DFT results

MgMoN2 (#186) was studied in r2SCAN, where its cell volume V equals 86.48 Å³, its number of formula units Z equals 2 and its volume per atom equals 10.81 Å³.
Within r2SCAN, Li15Sn2Si (#191) is found to have a unit cell volume (Z = 1) of 304.0 Å³.